compound & symmetry & method & result \\
\hline
Nb5W5Mo2 & C2/m & DFT-r2SCAN & (ρλ)_max (worst transport axis) 10.2 ×10⁻¹⁶ Ω m² \\
Pt3CuAg2 & P-3m1 & DFT-r2SCAN & (ρλ)_max (worst transport axis) 17.6 ×10⁻¹⁶ Ω m² \\
Sr2RuN3 & C2/c & DFT-r2SCAN & (ρλ)_max (worst transport axis) 80.4 ×10⁻¹⁶ Ω m² \\
Zr2CoCu & Amm2 & DFT-r2SCAN & (ρλ)_max (worst transport axis) 26.3 ×10⁻¹⁶ Ω m² \\
Zr2AsP & P63/mmc & DFT-r2SCAN & (ρλ)_max (worst transport axis) 43.1 ×10⁻¹⁶ Ω m² \\
Ti3Si & P63/mmc & DFT-r2SCAN & (ρλ)_max (worst transport axis) 19.3 ×10⁻¹⁶ Ω m² \\
La2Mg16Zn & R3m & DFT-r2SCAN & (ρλ)_max (worst transport axis) 30.5 ×10⁻¹⁶ Ω m² \\
Ag5In & C2/m & DFT-r2SCAN & (ρλ)_max (worst transport axis) 10.8 ×10⁻¹⁶ Ω m² \\
Sn & I4/m & DFT-r2SCAN & (ρλ)_max (worst transport axis) 10.3 ×10⁻¹⁶ Ω m² \\
PdPtSb & Pnma & DFT-r2SCAN & (ρλ)_max (worst transport axis) 22.1 ×10⁻¹⁶ Ω m² \\
NiPt6Ge & Fmmm & DFT-r2SCAN & (ρλ)_max (worst transport axis) 13.5 ×10⁻¹⁶ Ω m²; spin polarisation of the current 8 % \\
Mo5B3 & I4/mcm & DFT-r2SCAN & (ρλ)_max (worst transport axis) 9.43 ×10⁻¹⁶ Ω m² \\
Zr5Si3B & P63/mcm & DFT-r2SCAN & (ρλ)_max (worst transport axis) 30.7 ×10⁻¹⁶ Ω m² \\
SrCdInGa2 & I-4m2 & DFT-r2SCAN & (ρλ)_max (worst transport axis) 31.4 ×10⁻¹⁶ Ω m² \\
Ni7Rh2Pd & P-1 & DFT-r2SCAN & (ρλ)_max (worst transport axis) 9.51 ×10⁻¹⁶ Ω m²; spin polarisation of the current 13 % \\
La2Rh2Sn & Immm & DFT-r2SCAN & (ρλ)_max (worst transport axis) 21.4 ×10⁻¹⁶ Ω m² \\